## Cd₆Te₅Se (Cm)
Stillinger-Weber (force field) results
θD from elastic constants: 197.7 K

## IrCu₃Al₂ (Cmmm)
HSE06 results
θD from elastic constants: 354.8 K

## CoNi₂B (P1)
PET-OMat-S (machine-learned potential) results
θD from elastic constants: 469.4 K

## Y₄Hf₃ZrAs₄ (C2/m)
GGA-PBEsol results
θD from elastic constants: 314.2 K

## Li2GeSe3 (Cm)
r²SCAN results
θD from elastic constants: 189.1 K

## Pd₂PtAl (P4/mmm)
GGA-PBEsol results
θD from elastic constants: 316.4 K

## K2CdSnCl6 (R-3)
HISS+SOC results
θD from elastic constants: 190.8 K

## ordered Ta₀.₅Nb₀.₅Ge₂ (C2/m)
GGA-PBEsol results
θD from elastic constants: 468.3 K

## Rb2LaBiS4 (P2/m)
CAM-B3LYP results
θD from elastic constants: 247.9 K

## LaAlGa₂O₆ (R-3)
GGA-PBEsol results
θD from elastic constants: 514.5 K

## MgCdSi₂Sb₄ (I-4)
GGA-PBEsol results
θD from elastic constants: 228.8 K

## HfRuGe (P-6m2)
HSE06 results
θD from elastic constants: 282.6 K